Al5GaMn4 (C2/m) / AM05 / magnetic moment per formula unit 9.05 μB
SnRh2Ti3O (Fd-3m) / GGA-PBEsol / magnetic moment per formula unit 0.00 μB
Co7WP2 (I4/mmm) / r²SCAN / magnetic moment per formula unit 1.78 μB
MoSbF6 (R-3) / WC (remark: another spin order may be lower) / magnetic moment per formula unit 3.00 μB
Pd4EuB4 (P42/n) / PBE+U (remark: another spin order may be lower) / magnetic moment per formula unit 7.08 μB
GaFe3Mn8Li4O16 (P-4m2) / r2SCAN+U / magnetic moment per formula unit 25.00 μB
AlBa3P3 (Cmce) / r²SCAN / magnetic moment per formula unit 0.00 μB
CrLaS3 (Pnma) / GGA-PBEsol (remark: other calculations of this phase find no net moment) / magnetic moment per formula unit 3.0 μB
Ga3ZnFe4 (R-3m) / HISS (remark: doubtful: the run may have ended in a false, metastable or unconverged electronic or spin state; another spin order may be lower) / magnetic moment per formula unit 10.20 μB
RbCsF2 (P4/mmm) / BEEF-vdW / magnetic moment per formula unit 0.00 μB
Zn2BeSi3As6 (C2) / r²SCAN / magnetic moment per formula unit 0.00 μB
Dy2O2IBr (Pmma) / GGA-PBE (remark: 4f moments left out) / magnetic moment per formula unit 0.00 μB
Hg2MgTe3 (Imm2) / r2SCAN+rVV10 / magnetic moment per formula unit 0.00 μB
Zr7Al2ZnN11 (Cm) / r²SCAN / magnetic moment per formula unit 0.00 μB
CrGeF4 (C2/c) / PBE0 (remark: not the ground state) / magnetic moment per formula unit 4.00 μB
KSbP2S6 (P21) / r²SCAN / magnetic moment per formula unit 0.00 μB
NiCo2Rh (Pmm2) / LDA (remark: another spin order may be lower) / magnetic moment per formula unit 4.44 μB
Gd2Zr2O7 (gadolinium zirconate) (C2/m) / HSE (remark: other calculations of this phase find no net moment) / magnetic moment per formula unit 14.00 μB
SmBi3O6 (P21/c) / r²SCAN (remark: 4f moments left out) / magnetic moment per formula unit 0.00 μB
LaThTaO6 (P-62c) / r²SCAN / magnetic moment per formula unit 0.00 μB
Ge3Te2O12 (P213) / HSE / magnetic moment per formula unit 0.00 μB
NpBa2Cs3O6 (C2/m) / r²SCAN / magnetic moment per formula unit 2.00 μB
Co5Ti3 (P4/mmm) / mBEEF (remark: another spin order may be lower) / magnetic moment per formula unit 5.83 μB
Al4FeLa (Pmma) / r²SCAN / magnetic moment per formula unit 0.00 μB